DFT results

crystal; symmetry; case; experiment; functional; remark; result
amorphous Ge20Se48Te32; -; -; -; r²SCAN+rVV10; a learned potential made the glass; "vibrational specific heat (harmonic, T = 100 K) 0.195 J/g·K; vibrational specific heat (harmonic, T = 150 K) 0.227 J/g·K; vibrational specific heat (harmonic, T = 200 K) 0.242 J/g·K; vibrational specific heat (harmonic, T = 250 K) 0.251 J/g·K; vibrational specific heat (harmonic, T = 300 K) 0.256 J/g·K; vibrational specific heat (harmonic, T = 400 K) 0.261 J/g·K"
alpha-WB; I41/amd; -; WB (β, orthorhombic Bf CrB-type, Cmcm): Young's modulus = 608 GPa; r2SCAN; -; "shear modulus μ 221 GPa; Young's modulus 550 GPa"
NbNiCuAl; F-43m; -; -; optB86b-vdW; -; "density of electronic states g(E) within roughly 0.2 eV on either side of the Fermi level 0.590 states/eV per atom; mean Fermi speed 3.731 10⁵ m/s"
Pb2NbO2(SeO3)2Cl; P21; -; Pb2NbO2(SeO3)2Cl (monoclinic): band gap = 3.67 eV; HSE06; -; calculated VBM–CBM gap 3.59 eV
KO8SbV2; C2/m; -; -; r2SCAN; -; "average Bader volume per K atom 20.6 Å3; average Bader volume per V atom 7.7 Å3; average Bader volume per Sb atom 8.7 Å3; average Bader volume per O atom 17.4 Å3"
CuNi3Pd2Te8; R3m; -; -; r2SCAN; -; "size of the Ni NMR quadrupolar coupling CQ 7.76 MHz; highest Ni NQR frequency 3.92 MHz"
Ba2Ir2NSn2; C2/m; -; -; r2SCAN; -; calculated VBM–CBM gap 0.00 eV
AuPdScSn; F-43m; -; -; r2SCAN; elastically unstable; "elastic stiffness constant C11 123 GPa; elastic stiffness constant C12 126 GPa; elastic stiffness constant C44 53.8 GPa"
Al2N3OP; P21/m; temperature: 300, grain: 20; -; r2SCAN; -; "maximum directional lattice thermal conductivity at 300 K from the Boltzmann transport equation with r2SCAN 132.91 W/m-K; direction-averaged phonon thermal conductivity of the isotopically pure crystal at 300 K from the Boltzmann transport equation with r2SCAN 80.57 W/m-K; relative weight of four-phonon processes in the scattering of heat-conducting phonons at 300 K (r2SCAN Boltzmann transport) 3.1 %; phonon mean free path at which the normalized cumulative κL reaches 0.5 (BTE with r2SCAN, T = 300 K) 121.1 nm; lattice thermal conductivity along the a axis at 300 K from the Boltzmann transport equation with r2SCAN 54.16 W/m-K; phonon thermal conductivity along b at 300 K from r²SCAN Boltzmann transport calculations 132.91 W/m-K"
CdCu2SSe3Si; Cm; -; -; r2SCAN; -; "∂Eg/∂p 56.2 meV/GPa; calculated ∂Eg/∂(ln V) -3.95 eV; calculated dE_g^dir/d ln V -3.95 eV; bulk modulus −V(∂P/∂V) 70.3 GPa"
C24H22Mn3N28; C2; -; -; r²SCAN+rVV10 shifted to the HSE06 gap; -; "long-wavelength index of refraction 1.90; ion-clamped dielectric constant 3.62; n at 589 nm 2.06; birefringence in the long-wavelength limit 0.451; birefringence at a wavelength of 589 nm 0.591; threshold energy for direct absorption of 1 per micrometer 1.86 eV"
CuGeLiS4Zn(100) surface; I-4; slab: large; -; the study of adsorption in HSE06+D4 (starting from r²SCAN's structures); -; energy of adsorption of CO from the D4-corrected HSE06 hybrid functional -0.85 eV
Au5BiS4; P-1; -; -; r2SCAN; -; ΔEf -0.09 eV/atom
O3SrTi; Imma; -; -; r2SCAN; -; "electric field gradient Vzz at Sr -0.53 ×10²¹ V/m²; strontium electric field gradient (EFG) asymmetry parameter 0.47; size of the Sr NMR quadrupolar coupling CQ 3.91 MHz; highest Sr NQR frequency 0.640 MHz; electric field gradient Vzz at Ti 0.089 ×10²¹ V/m²; titanium electric field gradient (EFG) asymmetry parameter 0.14"
Ba2O8Ru3; C2/m; -3.6% (001) biaxial strain, out-of-plane dimension fixed; -; r2SCAN; -; "density of electronic states g(E) within roughly 0.4 eV on either side of the Fermi level 0.604 states/eV per atom; strain energy 31.47 meV/atom; mean in-plane stress (negative in compression) -9.534 GPa"
AlCuLu; P-62m; -; -; r2SCAN; -; "ε″ (interband, 0.5 eV) 48; ε″ (interband, 0.75 eV) 40; ε″ (interband, 1 eV) 29; ε″ (interband, 1.25 eV) 23; ε″ (interband, 1.5 eV) 23; ε″ (interband, 2 eV) 17"
AlEuO5Ta; C2/c; -; -; HSE06; -; calculated lowest direct bandgap 1.75 eV
FGaS; Pnnm; -; -; r²SCAN+rVV10; -; "in-plane me* 0.32 m_0; DOS effective mass md* of the conduction band 0.36 m_0; NC (300 K) 5.5e+18 cm⁻³; energy offset of the second conduction band from the first 0.48 eV; effective mass of holes 1.4 m_0; in-plane hole mass 5.5 m_0"
CsYSn2Cl8; P-1; -; -; r²SCAN+rVV10; -; ΔEf -1.87 eV/atom
Ga6Y; P4/nbm; -; -; r2SCAN; -; "average Bader volume per Y atom 16.8 Å3; average Bader volume per Ga atom 19.2 Å3"
Br2FTl; C2/m; -; -; r²SCAN+rVV10; -; "effective hole mass 9° away from the [101] direction 1.5 m_0; effective hole mass 6° away from the [10−1] direction 3.6 m_0; mh* (∥ b) 4.1 m_0"
Cs2InCmI6; Fm-3m; -; -; r²SCAN+rVV10; -; "E_above_hull 60 meV/atom; atomization energy per atom 3.11 eV/atom; mass density 4.61 g/cm³; net magnetisation 7 μB per formula unit; E_form (SOC) -1.384 eV/atom"
Mg3O4Zn; Pmmm; -; -; r2SCAN; -; "ion-clamped dielectric constant 3.38; ionic dielectric constant ε_ion 8.97; index of refraction 1.84; double refraction 0.022; sub-bandgap reflectance 0.087; electronic contribution to the polarizability 7.94 Å³ per formula unit"
CuRbSTe2Zr; Cmcm; -; -; r²SCAN+rVV10; -; "5s-projected electron count per Te site in the occupied bands 1.8; centre of gravity of the occupied Te 5s states with respect to the Fermi energy -11.32 eV; 5p-projected electron count per Te site in the occupied bands 4.7; centre of gravity of the occupied Te 5p states with respect to the Fermi energy -2.81 eV; 3p-projected electron count per S site in the occupied bands 4.9; centre of gravity of the occupied S 3p states with respect to the Fermi energy -3.95 eV"